DFT results

formula	symmetry	functional	result
tetragonal potassium chromium trifluoride	-	r2SCAN+U	cell volume (Z = 4) 293.4 Å³
monoclinic RaSeS	C2/m	r2SCAN+rVV10	cell volume 382.0 Å³; number of atoms in the cell 12; volume per atom 31.83 Å³
tetragonal HgF (mercurous fluoride)	I4/mmm	r2SCAN+rVV10	cell volume 142.3 Å³; number of atoms in the cell 8; volume per atom 17.79 Å³
monoclinic SnSiO4	P2	DFT (PBE)	cell volume 271.2 Å³; number of formula units Z 3
monoclinic Ca(OH)At	C2/m	r2SCAN meta-GGA	cell volume (Z = 4) 357.9 Å³; volume per atom 22.37 Å³
rosiaite-type strontium metaantimonate	-	PBE+D3(BJ)	cell volume 137.1 Å³; number of atoms in the cell 9; volume per atom 15.23 Å³
trigonal In3PAsSb	P3m1	PET-OMAD-S (machine-learned potential)	cell volume 175.5 Å³; number of atoms in the cell 6
triclinic KNa2Pb2Cl8	P-1	r2SCAN meta-GGA	cell volume (13 atoms) 396.3 Å³
orthorhombic Ho2Co2Ga	Immm	r2SCAN meta-GGA	cell volume 183.0 Å³; number of formula units Z 2
orthorhombic BaCa2ZnO4	Cmcm	r2SCAN meta-GGA	cell volume (32 atoms) 475.8 Å³
rhombohedral ScCdInO4	R3m	DFT (PBE)	cell volume (hexagonal axes, Z = 3) 301.3 Å³
trigonal WSeTe	P-3m1	DFT-LDA	cell volume (Z = 2) 130.4 Å³
monoclinic MgZnCdSSe2	Cc	DFT (PBEsol)	cell volume 581.6 Å³; number of formula units Z 4
ZnAlAsS	R3m	r2SCAN meta-GGA	cell volume (hexagonal axes, 12 atoms) 255.4 Å³
monoclinic Na2PbGeSe4	Cm	r2SCAN meta-GGA	cell volume (16 atoms) 408.7 Å³; volume per atom 25.54 Å³
trigonal ordered InTe0.25Se0.5S0.25	P3m1	PBE+D3	cell volume (8 atoms) 247.1 Å³; volume per atom 30.88 Å³
trigonal Na2TcF6	P-3m1	r2SCAN meta-GGA	cell volume 110.3 Å³; number of formula units Z 1
Ni3Te2	R32	r2SCAN meta-GGA	cell volume (hexagonal axes, Z = 3) 263.9 Å³
PbTeO3	P41	r2SCAN meta-GGA	cell volume 345.0 Å³; number of formula units Z 4
orthorhombic LaPtSnSi	Cmcm	optB86b-vdW	cell volume 359.8 Å³; number of atoms in the cell 16
rock-salt tin monosulfide	-	DFT (PBEsol)	cell volume 189.6 Å³; number of atoms in the cell 8
rhombohedral PbAl2ZrO6	R32	DFT (PBE)	cell volume (hexagonal axes) 323.2 Å³; number of atoms in the cell 30; volume per atom 10.77 Å³
hexagonal La3CuPbS7	P6_3	HSE06 hybrid DFT	cell volume 572.8 Å³; number of formula units Z 2
orthorhombic DyCoSi	Pnma	DFT (PBE)	cell volume 197.0 Å³; number of formula units Z 4
MgAl2GeO6	R-3	r2SCAN meta-GGA	cell volume (hexagonal axes, Z = 6) 538.2 Å³
Sc6AuIn3	P21/m	r2SCAN meta-GGA	cell volume 446.0 Å³; number of atoms in the cell 20
L12-ordered CuPt3	-	EAM (force field)	cell volume (4 atoms) 55.66 Å³; volume per atom 13.91 Å³
Ge2As3P	Cm	HSE06 hybrid DFT	cell volume 307.6 Å³; number of formula units Z 2
rhombohedral nickel trifluoride	R-3c	HISS	cell volume (hexagonal axes, 24 atoms) 272.6 Å³
rhombohedral BiMn2SbO6	R3	PET-OMat-S (machine-learned potential)	cell volume (hexagonal axes) 391.5 Å³; number of formula units Z 3
rhombohedral Bi3ScSe3Te3	R3m	r2SCAN+rVV10	cell volume (hexagonal axes, Z = 3) 923.9 Å³
tetragonal LaAu5	P4/mmm	PET-OMAD-S (machine-learned potential)	cell volume 118.7 Å³; number of formula units Z 1